Simulation summary

crystal	space group	case	functional	remark	result	experiment
triclinic thallium antimony sulfide	-	-	r2SCANh	of the electrons alone, at long wavelengths	refractive index 2.80; birefringence 0.601	-
lithium fluoride (LiF)	Fm-3m	-	HSEsol	of the electrons alone, at long wavelengths	refractive index 1.41; birefringence 0.000	refractive index = 1.392 (at 632.8 nm)
YMnNbO6	Cm	-	HSE06, on the structure from r2SCAN, of the electrons alone, at long wavelengths	-	refractive index 2.207; birefringence 0.284	-
zinc-blende Ge0.5Si0.5	F-43m	-	r²SCAN	-	refractive index 3.597	-
cubic perovskite potassium trifluorozincate	-	r2SCAN-optimized structure	r2SCAN with independent particles and G0W0's gap, at 589 nm	-	refractive index 1.44; birefringence 0.000	refractive index = 1.53 (at 589 nm)
zabuyelite (lithium carbonate)	-	-	r²SCAN	of the electrons alone, at long wavelengths	refractive index 1.53; birefringence 0.142	refractive index = 1.43 (monoclinic, at 589 nm, lower of two listed values)
Magnéli phase Ti5O9	-	-	HSE06, on the structure from r2SCAN+U, of the electrons alone, at long wavelengths	-	refractive index 2.634; birefringence 0.632	-
chalcopyrite silver thiogallate	I-42d	-	PBE+D3	of the electrons alone, at long wavelengths	refractive index 2.69; birefringence 0.0545	refractive index = 2.32 (chalcopyrite), size of the birefringence = 0.054 (at 10600 nm)
BaGd2ZnO5	Pnma	-	revPBE	of the electrons alone, at long wavelengths	refractive index 2.18; birefringence 0.0322	-
V2TiO7	R-3	-	r2SCAN+U, of the electrons alone, at long wavelengths	-	refractive index 2.179; birefringence 0.004	-